AlCsF₄ (space group P-62m)
functional: r2SCAN
largest ω_LO among the polar modes: 730 cm⁻¹

Cs2SiP2 (space group Ibam)
functional: r2SCAN and r2SCAN+rVV10
largest ω_LO among the polar modes: 482 cm⁻¹

weberite InNiNa₂F₇
functional: r2SCAN+U and HSE06
largest ω_LO among the polar modes: 551 cm⁻¹

SnSrF₆ (space group Fm-3m)
functional: r2SCAN
remark: has imaginary modes
largest ω_LO among the polar modes: 623 cm⁻¹

Mg₂TeS (space group I-42d)
functional: r2SCAN and r2SCAN+rVV10
largest ω_LO among the polar modes: 387 cm⁻¹

CdMgSe₂ (space group Pmc2₁)
functional: r2SCAN and r2SCAN+rVV10
largest ω_LO among the polar modes: 325 cm⁻¹

SnZnSr₂S₅ (space group Cmc2₁)
functional: r2SCAN
largest ω_LO among the polar modes: 356 cm⁻¹

(H3O)Al(H5O2)F5·2H2O (space group Pc)
functional: r2SCAN and r2SCAN+rVV10
largest ω_LO among the polar modes: 3520 cm⁻¹

SrCaZnP2 (space group Cmc21)
functional: r2SCAN
largest ω_LO among the polar modes: 349 cm⁻¹

BiLaS₃ (space group P2₁/m)
functional: r2SCAN and r2SCAN+rVV10
largest ω_LO among the polar modes: 349 cm⁻¹

Cu2ZnSiSe2S2 (space group C2)
functional: r2SCAN
largest ω_LO among the polar modes: 502 cm⁻¹

GeSiS₄ (space group I-4)
functional: r2SCAN
largest ω_LO among the polar modes: 562 cm⁻¹

9R-BaMnO3 (space group R-3m)
functional: r2SCAN+U and HSE06
largest ω_LO among the polar modes: 730 cm⁻¹

wolframite-type NbGaO₄
functional: r2SCAN
largest ω_LO among the polar modes: 834 cm⁻¹

Sr₅O₁₃P₃ (space group P6₃/m)
functional: r2SCAN and HSE06
largest ω_LO among the polar modes: 1104 cm⁻¹

Ga₅P₃Se₃ (space group Pmm2)
functional: r2SCAN
largest ω_LO among the polar modes: 393 cm⁻¹

Sn₂Bi₂Se₅ (space group P-3m1)
functional: r2SCAN and r2SCAN+rVV10
largest ω_LO among the polar modes: 174 cm⁻¹

ZnSb2F12 (space group P-1)
functional: r2SCAN and r2SCAN+rVV10
largest ω_LO among the polar modes: 724 cm⁻¹

Ca4MnFe3O10 (space group P21/c)
functional: r2SCAN+U and HSE06
largest ω_LO among the polar modes: 750 cm⁻¹

Sr2(NO3)(OH)3 (space group P-62m)
functional: r2SCAN
largest ω_LO among the polar modes: 3798 cm⁻¹

Ga4GeS7 (space group Pc)
functional: r2SCAN
largest ω_LO among the polar modes: 415 cm⁻¹

MgNi4CoO8 (space group P-1)
functional: r2SCAN+U and HSE06
largest ω_LO among the polar modes: 683 cm⁻¹

chalcopyrite MgSiAs2 (space group I-42d)
functional: r2SCAN
largest ω_LO among the polar modes: 415 cm⁻¹

BaGaSnH (space group P3m1)
functional: r2SCAN
largest ω_LO among the polar modes: 1292 cm⁻¹